First-principles data

V_Cd–F_Te in zinc-blende cadmium telluride (F-43m) was studied in HSE06 (remark: shallow levels aren't counted), where its highest stable charge state q_max equals 1 e and its lowest stable q equals -1 e. F_O–Al_Ti in rutile (titanium dioxide) was studied in HSE06 (remark: sensitive to the host's soft mode; shallow levels aren't counted), where its highest stable charge state q_max equals 1 e and its lowest stable q equals -1 e. H_i–V_Sb in zinc-blende gallium antimonide was studied in HSE06 (remark: v_Sb–H_i can rearrange into a lower defect; shallow levels aren't counted), where its highest stable charge state q_max equals 2 e. V_Si–P_Si in zircon-type ZrSiO4 was studied in HSE06 (remark: the host may rearrange around P_Si–v_Si(+3); P_Si–v_Si(+3) has rearranged away from the named sites; P_Si–v_Si can rearrange into a lower defect; a lower state of P_Si–v_Si(+3) may be missing; shallow levels aren't counted), where its highest stable charge state q_max equals 3 e.